Computed values

Cu(NH₃)₂CO₃ [P2₁/c] / r2SCAN+rVV10 / E_form -0.74 eV atom⁻¹
cubic diamond (carbon), B_C-Hᵢ pair / HSE06 (remark: shallow levels aren't counted) / highest charge state in which the defect is stable 0 e / most negative stable charge state -2 e
aluminum tantalate [Pnc2] / r2SCAN / maximum polar-mode LO frequency ω_LO 888 cm-1
Al1 Cu1 Er1 [P-62m] / r2SCAN / Im ε_inter at ħω = 0.5 eV 47 / Im ε_inter at ħω = 0.75 eV 37 / Im ε_inter at ħω = 1 eV 30 / Im ε_inter at ħω = 1.25 eV 24 / Im ε_inter at ħω = 1.5 eV 24 / Im ε_inter at ħω = 2 eV 18
Al4 Pt1 Si1 [P4/mmm] / PBEsol / E_form -0.46 eV atom⁻¹
(001)-oriented B4 Co2 Mo1 surface [Immm], outermost layer Co, subsurface B / r2SCAN / specific surface energy 2.53 J/m^2
Cl4 Ga2 O1 [P-1], element: O / BSE on r2SCAN / energy of the first O K-edge peak below the conduction band minimum (BSE) 0.8 eV / O K-edge XLD 5.04 Mb
Zn2P3Cl [C2/c] / r2SCAN shifted to the HSE06 gap / 589 nm refractive index along an indicatrix axis inclined at 11° to a 2.86 / refractive index n_b at 589 nm 2.90 / index of refraction at 589 nm for light polarized 21° from the c-axis 3.11
zinc gallate [Imma], Oᵢ / r2SCAN with HSE06 band edges (remark: further charges may be stable) / zero-phonon energy for hole capture at a centre of charge -1 2.54 eV / relaxation energy E_rel (hole capture, initial charge -1) 1.94 eV
Nb2Cr [I4/mmm] / r2SCAN / reflectance at a wavelength of 450 nm 59 % / reflectance at a wavelength of 550 nm 62 % / reflectance at a wavelength of 633 nm 61 % / reflectance at a wavelength of 650 nm 61 %
Al4 In1 P4 Sb1 [R3m], +3% uniaxial strain along [11-20] / PBEsol / calculated band gap 0.00 eV
CaPd2Ag4 [I4/mmm] / r2SCAN / partial DOS of Ca 3d states at E_F per eV and Ca atom 0.32 / partial DOS of Pd 4d states at E_F per eV and Pd atom 0.28 / partial DOS of Ag 4d states at E_F per eV and Ag atom 0.040